With r2SCAN, we obtain for the Heᵢ defect in tetragonal Lu₅Pd₄Pt₅ZnSn₄ (I-4) (remark: in a cell of 19 atoms) a binding energy of an extra helium atom to the host lattice of -0.88 eV and an effective volume of one added helium atom of 3.0 Å^3.